Simulation summary

crystal & symmetry & system & functional & remark & result \\
\hline
cubic BAs & F-43m & Si_B-Be_B & r2SCAN & - & lowest energy found relative to the nearest-neighbour configuration for defects 4.78 Å apart in charge state 0 0.15 eV \\
Nb3Co2Cu & P-3m1 & +2% strain applied along the [11-20] axis & HSE06 & - & density of states N(E) averaged over approximately E_F ± 0.2 eV 0.610 states/eV per atom; strain energy 4.208 meV/atom; uniaxial stress (+ tensile, − compressive) 4.608 GPa \\
C24H16Cu2FeI4N8 & P-1 & - & r2SCAN+rVV10 & - & bulk modulus 20 GPa \\
AgFeGe2O6 & C2/c & - & r2SCAN+U shifted to the HSE06 gap & - & n(0) 1.93; high-frequency dielectric constant 3.74; optical constant n at 589 nm 1.98; birefringence in the long-wavelength limit 0.051; double refraction for 589 nm light 0.057; Abbe no. 24 \\
Cs2Pt3Te4(110) surface & Fmmm & 12.1 Å thin film & HSE06 & doubtful: it includes the strain energy of another functional's geometry & surface energy per unit area 0.72 J/m^2 \\
NiRuPt6 & C2/m & - & r2SCAN & - & net magnetization 0.55 μB/atom \\
Ca2BN2H & Pnma & temperature: 600 K & r2SCAN & - & lattice contribution to the thermal conductivity parallel to a 1.8 W/(m K); b-direction phonon thermal conductivity k_ph 3.4 W/(m K); lattice thermal conductivity along the c axis 1.4 W/(m K) \\
SrPt2Al & Pnma & - & r2SCAN & - & bare conduction-electron plasma energy E_p 3.46 eV; lowest unscreened intraband plasma energy over electric-field directions 2.95 eV; lowest plasmon energy 11.31 eV; −ε′/ε″ (633 nm) 0.09; opaque-surface solar absorptance α_sol 42 %; light transmittance τ_v of a 10 nm layer 24 % \\